First-principles data

According to GGA-PBE, magnesiochromite (magnesium chromite) (remark: not the ground state) has a cell volume of 598.1 Å³ and a number of formula units Z of 8.
At the PET-OMat-S (machine-learned potential) level, Rb (I4/mmm) (remark: doubtful) shows a unit cell volume of 180.4 Å³ and a number of atoms in the cell of 2.
At the vdW-DF2 level, tetragonal BaCaMo2O8 (I-4, no. 82) shows a volume of the unit cell of 381.5 Å³ and a number of formula units Z of 2.
At the r2SCAN+rVV10 level, triclinic Fe2Co13 (P-1, no. 2) shows a unit-cell volume (15 atoms) of 162.6 Å³.
According to GGA-PBE, monoclinic Na3Y3I4Br8 (P2/m, no. 10) has a cell volume of 956.3 Å³ and a number of formula units Z of 1.
At the r2SCAN+rVV10 level, rhombohedral MgAl2Se4 (R-3m, no. 166) shows a unit-cell volume (hexagonal axes) of 501.7 Å³ and a number of atoms in the cell of 21.
At the MACE-MPA-0+D3(BJ) (machine-learned potential) level, tetragonal La2ZnSnO6 (P4/mmm, no. 123) shows a unit cell volume of 129.7 Å³, a number of atoms in the cell of 10 and a volume per atom of 12.97 Å³.
At the r2SCAN+rVV10 level, K2HgTe2 (Ibam) shows a unit cell volume of 751.8 Å³ and a number of formula units Z of 4.
At the r²SCAN level, cubic Y2PdPb6 (Fm-3m, no. 225) shows a unit cell volume of 1040 Å³ and a number of formula units Z of 4.
At the r²SCAN level, orthorhombic BaSr3Si2 (Pmc21, no. 26) shows a volume of the unit cell of 417.6 Å³ and a number of atoms in the cell of 12.
At the GGA-PBEsol level, tetragonal MgSc3Cu2 (P4/mmm, no. 123) shows a unit cell volume (6 atoms) of 112.2 Å³ and a volume per atom of 18.69 Å³.
At the r2SCAN-L level, NbIrCoAl (F-43m) shows a unit-cell volume (Z = 4) of 231.5 Å³ and a volume per atom of 14.47 Å³.
According to PET-MAD-S 1.6 (machine-learned potential), Cs2ScInBr6 (R-3) has a unit-cell volume (hexagonal axes, 30 atoms) of 1139 Å³.
At the GGA-PBE level, hexagonal Cs2Zn3N2Se (P6/mmm, no. 191) shows a unit cell volume of 244.8 Å³, a number of atoms in the cell of 8 and a volume per atom of 30.60 Å³.
At the GGA-PBEsol level, BaSrTiSnO6 (I-4) shows a unit cell volume of 259.8 Å³ and a number of atoms in the cell of 20.
According to r²SCAN, BaMg6Ag3Au (P-6m2) has a cell volume of 246.4 Å³ and a number of formula units Z of 1.